Formula	Space group	Case	lab value	Functional	Remark	Result
Sc₃RhInGa₂Ge₂	No. 38	-	-	DFT (r2SCAN)	-	reflectance at 450 nm 54 %; reflectance at 550 nm 48 %; reflectance at 633 nm 49 %; reflectance at 650 nm 49 %
Tb2RuB6	Pbam	-	-	DFT (r2SCAN)	-	shear modulus 187 GPa; Young's modulus of elasticity 431 GPa; Poisson's coefficient ν 0.15; volumetric mass density 8.27 g/cc; bulk modulus 207 GPa; universal elastic anisotropy index 0.07
NaYSe₂	No. 166	-	-	r2SCAN+rVV10	-	sodium electric field gradient (V_zz) -0.087 ×10²¹ V/m²; asymmetry parameter η of the Na EFG tensor 0.00; absolute value of the nuclear quadrupole coupling constant of sodium 0.220 MHz; position of the highest-frequency peak in the sodium NQR spectrum 0.110 MHz; yttrium electric field gradient (V_zz) 0.68 ×10²¹ V/m²; asymmetry parameter η of the Y EFG tensor 0.00
CaCrP₂O₇	No. 2	-	-	r2SCAN+U shifted to the HSE06 gap	-	n_∞ 1.65; ε_∞ 2.73; n at 589 nm 1.67; optical birefringence (λ → ∞) 0.030; double refraction for 589 nm light 0.031; Abbe's number 67
Zr₂AlN	No. 194	(101̄0) facet	-	DFT (r2SCAN)	-	E_vac − E_F 3.6 eV
Sr₃Ir₂H₁₂	No. 164	-	-	DFT (r2SCAN)	-	convex hull distance ΔE_hull 0.0 meV atom⁻¹; E_coh per atom 3.48 eV atom⁻¹; volumetric mass density 5.52 g/cc; formation energy per atom including spin-orbit coupling -0.678 eV atom⁻¹
Tl₉InTe₆	No. 87	-	-	r2SCAN+rVV10	-	Tl 6s partial density of states at the Fermi level per eV per Tl atom 0.003; Tl 6p partial density of states at the Fermi level per eV per Tl atom 0.008; In 5s partial density of states at the Fermi level per eV per In atom 0.052; In 5p partial density of states at the Fermi level per eV per In atom 0.002; Te 5s partial density of states at the Fermi level per eV per Te atom 0.001; Te 5p partial density of states at the Fermi level per eV per Te atom 0.015
Ni₉Cu₂Zn	No. 123	-	-	DFT (r2SCAN)	-	CIELAB lightness L* 84; a* 1; yellowness (b*) 5; CIE 1976 a,b chroma 5
zinc monoxide	No. 156	-	ZnO (P63mc): static permittivity = 8.8 (longitudinal-mode transducer)	DFT (r2SCAN)	-	static dielectric constant ε_0 9
Pa3̄ ZnSe₂ (100)/R3̄m Ca₂PI (101̄4) interface	-	-	-	r2SCAN+rVV10 with HSE06 band edges	-	barrier height for holes going from ZnSe₂ to Ca₂PI 0.404 eV; barrier height for electrons going from Ca₂PI to ZnSe₂ -0.268 eV
ordered CoGa₀.₇₅Al₀.₂₅	No. 123	-	-	DFT (r2SCAN)	-	largest magnetic moment from the spin density integrated over an atomic sphere 0.71 Bohr magnetons
Na2S2O7	P-1	-	-	DFT (r2SCAN)	-	Frohlich constant for electrons 3.73; stabilisation energy of the electron polaron 183 meV; polaron effective mass m*_p (electron) 1.3 m_e; α_h 13.0; average energy of the polar longitudinal-optic modes 47 meV
Cs₂CeGe₃O₉	No. 176	-	-	r2SCAN shifted to the HSE06 gap	-	direct absorption onset at α = 1 μm⁻¹ 4.50 eV; calculated onset–gap separation (E_onset − E_gap) 0.19 eV; direct absorption onset at α = 10 μm⁻¹ 4.59 eV; coefficient of direct absorption for 589 nm light 0.00 per μm; maximum theoretical PV efficiency for a 0.5-micrometer-thick absorber (direct absorption only) 0.0 %
Zr₁₂RhIn₃	No. 123	-	-	DFT (r2SCAN)	-	CIELAB lightness L* 81; a* 0.00; yellowness (b*) 5; CIE 1976 a,b chroma 5
Mg3BeCr8F48	P-1	-	-	r2SCAN+U+rVV10	-	K_0 27 GPa
K₂OsO₂Cl₄	No. 139	-	refractive index = 1.665 (tetragonal, single crystal, at 589.3 nm, along c)	hybrid DFT (HSE06)	-	ε_∞ 2.83; n 1.68; n_max − n_min 0.088; electronic zero-frequency reflectivity R(0) 0.065; α_e 19.3 Å³ per formula unit
spinel ZnGa2O4	Fd-3m	F on O's site	-	hybrid DFT (HSE06)	further charges may be stable	charge-state transition level (0/+1) referenced to the VBM 4.37 eV; charge-state transition level (0/+1) under the CBM 0.03 eV
Al6As5Sb	P3m1	-1.5% biaxial strain in the (0001) plane	-	DFT (r2SCAN)	-	atomic volume 23 Å³/atom
Ba₂Cr₇O₁₄	No. 166	-	-	r2SCAN+U	-	Ba 5p orbital occupancy per atom 5.9; Ba 5p-band center vs. E_F (occupied states) -11.97 eV; Cr 3d orbital occupancy per atom 4.0; Cr 3d-band center vs. E_F (occupied states) -3.28 eV; O 2p orbital occupancy per atom 5.0; O 2p-band center vs. E_F (occupied states) -4.09 eV
MgCu₄P₂	No. 136	-	-	DFT (r2SCAN)	-	K_0 117 GPa
Si(111)/PtSi(110) heterointerface with P atoms occupying Si sites	-	areal density 0.65 × 10¹⁴ cm⁻²	-	DFT (r2SCAN)	an idealized interface; this method failed its lab check	segregation energy from bulk Si -0.54 eV; energy of segregation to the interface from within PtSi -1.21 eV
SrAl₂Sb₂	No. 166	for T = 300 K	-	r2SCAN+rVV10	-	lattice component of thermal conductivity (κ_l) 10 W/(m K); k_L (no isotope scattering) 10 W/(m K); lattice thermal conductivity κ_L for 100 nm grains 6.6 W/(m K); lattice heat diffusivity 7.9 mm²/s; heat capacity at constant volume (C_v) 1.30 MJ/(m³ K); anharmonic linewidth/frequency (heat-capacity-weighted, %) 0.72
NaMgLaAg	No. 216	-	-	DFT (r2SCAN)	-	atomic volume 27 Å³/atom
zirconium(IV) silicate	No. 141	Al_Si–N_O center	-	DFT (r2SCAN)	Al_Si–N_O(+6) has rearranged away from the named sites; Al_Si–N_O(+6) may not be converged; Al_Si–N_O(+4) has rearranged away from the named sites	charge-state transition level (+4/+6) referenced to the VBM 0.01 eV